Calculated properties

Br6Cs2Cu2Li (C2/m) / r²SCAN+rVV10 / magnetization: 0.035 T / spin polarization at the Fermi level: -100 %
F3OW (Cmcm), +1.6% isotropic strain within the (100) plane / r²SCAN+rVV10 / lowest zone-center optical phonon frequency (negative if imaginary): 101.0 cm-1